First-principles data

formula; symmetry; theory; total magnetic moment per atom [μ_B/atom]
trigonal MoSc2O6; P321, #150; r2SCAN+U; 0.00
monoclinic Hf4Cr3S8; C2/m, #12; r2SCAN meta-GGA; 0.78
tetragonal PdLiH; I4_122, #98; r2SCAN meta-GGA; 0.00
orthorhombic CoNbC; Pnma, #62; r2SCAN meta-GGA; 0.00